DFT results

According to r2SCAN+SOC, In3La5(101) surface (space group I4/mcm, No. 140) (11.0 Å film) has a work function φ of 3.1 eV. According to r2SCAN, Ca3Cu2Zn2As4 (space group P-3m1) has a volume of 20 Å^3/atom. At the r2SCAN+U level, Ru2NiBa3O9 (space group P-3m1, No. 164) shows a K/μ of 1.80, a longitudinal wave velocity of 6.16 km/s, a vt of 3.48 km/s, a mean sound velocity vm of 3.87 km/s, a T_Debye of 490 K and a κL,min of 1.3 W/mK. According to HSE06, Ca3AsN (space group Pnma) has a calculated band gap Eg of 1.7 eV.